Calculations on the Er_Mo defect in ErMoO4Cl [C2/m, #12] with r²SCAN with HSE06 band edges yield a number of unpaired non-4f electrons (q = +1) of 0.00, a number of unpaired non-4f electrons (q = 0) of 1, a number of unpaired non-4f electrons (q = -1) of 0.00, a number of unpaired non-4f electrons (q = -2) of 1 and a number of unpaired non-4f electrons (q = -3) of 0.00.

Calculations on the Zr_Dy defect in Dy2ZnS4 [Pnma, #62] (site 4a at 0 0 0) with r²SCAN with HSE06 band edges yield a number of unpaired non-4f electrons (q = +1) of 0.00, a number of unpaired non-4f electrons (q = 0) of 1 and a number of unpaired non-4f electrons (q = -1) of 2.